First-principles data

Si₂CGe (I4̄2d), -1.5% biaxial strain in the (001) plane
functional: r2SCAN
E(ε) − E(0): 5.672 meV/atom
average in-plane stress (tensile positive): -4.083 GPa

ordered Mg₀.₂₅Cd₀.₇₅S (P4̄3m), -2.4% biaxial strain in the (001) plane
functional: PET-OMat-S (machine-learned potential)
E(ε) − E(0): 4.883 meV/atom
average in-plane stress (tensile positive): -1.287 GPa

alpha-PbO2 (Pbcn), +1% uniaxial strain along [100]
functional: vdW-DF3-opt2
E(ε) − E(0): 0.361 meV/atom
stress along the uniaxial loading direction (positive for tension): 0.848 GPa

Ga₃NPSb (P3m1), +1.5% shear strain between [0001] and [11-20]
functional: PET-OMat-S (machine-learned potential)
E(ε) − E(0): 0.401 meV/atom
σ_shear: 0.413 GPa

Ti₂Ag (I4/mmm), -1.5% uniaxial strain along [001]
functional: EAM (force field)
E(ε) − E(0): 0.640 meV/atom
stress along the uniaxial loading direction (positive for tension): -0.686 GPa

α-tantalum hemicarbide, +1.12% shear strain between [1-100] and [0001]
functional: SevenNet-l3i5 (machine-learned potential)
E(ε) − E(0): 0.493 meV/atom
σ_shear: 0.998 GPa